- Ag2HgGeTe2S2 (C2), V_S: the study of a defect in DD-RSH-CAM (with r²SCAN+rVV10's lattice and size correction) depth of the deepest anion vacancy level from the nearest band edge (DD-RSH-CAM) 0.13 eV, EC − ED (DD-RSH-CAM) 0.92 eV